We ran Boltzmann equation in r2SCAN+rVV10 on B1 magnesium monosulfide (temperature: 300, grain: 20) and found that its average κL at 300 K (BTE, r2SCAN) is 19.00 W m⁻¹ K⁻¹, its smallest principal value of the lattice thermal conductivity tensor at 300 K from the Boltzmann transport equation with r²SCAN is 19.00 W m⁻¹ K⁻¹, its r2SCAN Boltzmann-transport lattice thermal conductivity anisotropy (highest/lowest direction) at 300 K is 1.00, its average phonon linewidth-to-frequency ratio at 300 K from the Boltzmann transport equation with r2SCAN is 1.21 %, its relative coherence contribution to the lattice thermal conductivity at 300 K (BTE, r2SCAN) is 0.98 % and its average lattice thermal conductivity at 300 K for a grain size of 20 nm (r2SCAN+rVV10) is 8.4 W m⁻¹ K⁻¹.
We ran r2SCAN meta-GGA on monoclinic BaAt2O7H2 (space group #15) and found that its E_hull is 21 meV/atom, its calculated density is 6.31 g/cm3 and its formation energy with SOC is -0.983 eV/atom.
When cubic V2MoCr (space group #216) is calculated with GGA-PBEsol, the compression modulus is 239 GPa.
We ran r2SCAN meta-GGA on SrScRuO6 (space group P312) and found that its resistivity–mean free path product along the worst axis is 306 ×10⁻¹⁶ Ω m² and its transport spin polarization is 100 %.